Computed values

Formula  Space group  Method  Result
CoLi8N3  No. 12  r2SCAN meta-GGA  Co 3d electron count per atom (filled states) 7.6; centroid of the occupied Co 3d PDOS (E_VBM = 0) -1.86 eV; N 2p electron count per atom (filled states) 4.8; centroid of the occupied N 2p PDOS (E_VBM = 0) -2.50 eV
AlH2KMg3O12Si3  No. 1  r2SCAN meta-GGA  Si 3p electron count per atom (filled states) 0.9; centroid of the occupied Si 3p PDOS (E_VBM = 0) -4.66 eV; O 2p electron count per atom (filled states) 5.3; centroid of the occupied O 2p PDOS (E_VBM = 0) -2.54 eV
Br6Cs2GeMn  No. 225  r²SCAN+U+rVV10  Cs 5p electron count per atom (filled states) 6.0; centroid of the occupied Cs 5p PDOS (E_VBM = 0) -7.38 eV; Mn 3d electron count per atom (filled states) 5.2; centroid of the occupied Mn 3d PDOS (E_VBM = 0) -3.77 eV; Ge 4s electron count per atom (filled states) 1.9; centroid of the occupied Ge 4s PDOS (E_VBM = 0) -6.35 eV
Ga3Mg2  No. 127  r2SCAN meta-GGA  Ga 4s electron count per atom (filled states) 1.2; centroid of the occupied Ga 4s PDOS (EF = 0) -6.57 eV; Ga 4p electron count per atom (filled states) 2.7; centroid of the occupied Ga 4p PDOS (EF = 0) -3.47 eV
Na3GdCl6  R3  r²SCAN+rVV10  Gd 5d electron count per atom (filled states) 1.6; Gd 4f electron count per atom (filled states) 7.1; centroid of the occupied Gd 4f PDOS (E_VBM = 0) -2.81 eV; Cl 3p electron count per atom (filled states) 5.6; centroid of the occupied Cl 3p PDOS (E_VBM = 0) -0.96 eV
Ba3O9ScU2  No. 8  r²SCAN+U  U 5f electron count per atom (filled states) 2.7; centroid of the occupied U 5f PDOS (E_VBM = 0) -2.37 eV; O 2p electron count per atom (filled states) 4.9; centroid of the occupied O 2p PDOS (E_VBM = 0) -4.41 eV
AuNi2PtSc4  No. 166  r2SCAN meta-GGA  Sc 3d electron count per atom (filled states) 1.9; centroid of the occupied Sc 3d PDOS (EF = 0) -2.44 eV; Ni 3d electron count per atom (filled states) 8.9; centroid of the occupied Ni 3d PDOS (EF = 0) -1.88 eV; Pt 5d electron count per atom (filled states) 8.9; centroid of the occupied Pt 5d PDOS (EF = 0) -4.16 eV
ScCoRuIn  F-43m  r2SCAN meta-GGA  Sc 3d electron count per atom (filled states) 1.8; centroid of the occupied Sc 3d PDOS (EF = 0) -1.87 eV; Co 3d electron count per atom (filled states) 7.8; centroid of the occupied Co 3d PDOS (EF = 0) -1.60 eV; Ru 4d electron count per atom (filled states) 7.6; centroid of the occupied Ru 4d PDOS (EF = 0) -1.54 eV
ClPaS2  No. 63  r²SCAN+rVV10  Pa 6d electron count per atom (filled states) 2.6; Pa 5f electron count per atom (filled states) 1.6; centroid of the occupied Pa 5f PDOS (E_VBM = 0) -2.38 eV; S 3p electron count per atom (filled states) 4.3; centroid of the occupied S 3p PDOS (E_VBM = 0) -2.76 eV; Cl 3p electron count per atom (filled states) 5.2
Cs2MnTe2  No. 72  r²SCAN+rVV10  Te 5p electron count per atom (filled states) 5.2; centroid of the occupied Te 5p PDOS (E_VBM = 0) -1.31 eV
AgH4Na3  No. 31  r2SCAN meta-GGA  Ag 4d electron count per atom (filled states) 9.8; centroid of the occupied Ag 4d PDOS (E_VBM = 0) -3.35 eV; H 1s electron count per atom (filled states) 1.5; centroid of the occupied H 1s PDOS (E_VBM = 0) -2.49 eV
Cl8KNp2  No. 2  r²SCAN+U  K 3p electron count per atom (filled states) 6.0; centroid of the occupied K 3p PDOS (EF = 0) -12.68 eV; Np 6d electron count per atom (filled states) 1.9; Np 5f electron count per atom (filled states) 3.9; centroid of the occupied Np 5f PDOS (EF = 0) -1.27 eV; Cl 3p electron count per atom (filled states) 5.4